Calculated properties

Formula & Space group & Functional & Magnetic moment [μB per atom] \\
\hline
Ni$_2$ZnSn & Fm$\bar{3}$m, No. 225 & DFT-PBE & 0.00 \\